According to r2SCAN meta-GGA, VPt on InAs(100) has an interface energy of 0.89 J/m².

At the r2SCAN meta-GGA level, CrB on ZnTe(001) shows an interface energy of 2.23 J/m².

At the r2SCAN meta-GGA level, VH₂ on Ge(100) shows an interface energy of 1.26 J/m².

At the r2SCAN meta-GGA level, TiCu₂Al on N-terminated diamond(111) shows an interface energy of 2.16 J/m².

According to r2SCAN meta-GGA, PtSi on AlGaAs₂(001) has an interface energy of 0.60 J/m².

According to r2SCAN meta-GGA, Ni₂P on InAlAs₂(001) has an interface energy of 0.85 J/m².

At the r2SCAN meta-GGA level, MoSi₂ on In₂AsP(001) shows an interface energy of 1.56 J/m².